DFT results

Compound; Space group; System; Functional; Remark; Result
IrP3O9; No. 2; V_Ir defect, under growth conditions most conducive to the defect, on the 1a site at (0, 0, 0); r2SCAN with HSE06 band edges; further charges may be stable; "defect formation energy at the valence band maximum (q = -2) 5.11 eV; defect formation energy at the valence band maximum (q = -3) 7.75 eV"
chalcopyrite-type CuPN2; -; V_N defect, Δμ from equilibrium with the host's decomposition products; r2SCAN with HSE06 band edges; -; "defect formation energy at the valence band maximum (q = -1) 4.41 eV; defect formation energy at the valence band maximum (q = -2) 8.15 eV"
AgMgGaF6; P-31c; Si on Ga's site, in the growth that favours it most; r2SCAN with HSE06 band edges; -; "defect formation energy at the valence band maximum (q = 0) 3.74 eV; defect formation energy at the valence band maximum (q = -1) 8.36 eV"
cubic ZnIn2S4; Fd-3m; In vacancy, in the growth that favours it most; r2SCAN with HSE06 band edges; further charges may be stable; "defect formation energy at the valence band maximum (q = +3) 0.29 eV; defect formation energy at the valence band maximum (q = +2) 0.78 eV; defect formation energy at the valence band maximum (q = +1) 1.45 eV; defect formation energy at the valence band maximum (q = -1) 4.00 eV; defect formation energy at the valence band maximum (q = -3) 7.08 eV"